First-principles data

SevenNet-l3i5 (machine-learned potential) run on Au2GeS2Se2Zn in Fmm2, #42 finished: conventional cell volume (32 atoms) = 764.5 Å³, volume per atom = 23.89 Å³
r²SCAN+rVV10 run on Se4TeZn5 in I-4m2, #119 finished: unit cell volume = 472.2 Å³, number of formula units Z = 2